DFT results

According to r2SCAN, rhombohedral AmCm4O10 [#166] has a formation energy per atom including spin-orbit coupling of -3.119 eV atom⁻¹ and a DOS at the Fermi level (SOC included) of 0.49 per eV per atom.